DFT results

[rev-vdW-DF2] Ge8SSe7 [Pm, No. 6]: cell volume = 370.3 Å³, number of formula units Z = 1, volume per atom = 23.14 Å³
[r²SCAN+rVV10] TbAgTe2 [P-421m, No. 113]: cell volume (Z = 2) = 234.5 Å³
[r²SCAN] Ca4Pd7Ge6 [I4/mmm]: cell volume = 653.5 Å³, number of formula units Z = 2, volume per atom = 19.22 Å³
[PET-OMAD-S (machine-learned potential)] Zn5Pb [R32, No. 155]: cell volume (hexagonal axes, 18 atoms) = 327.2 Å³, volume per atom = 18.18 Å³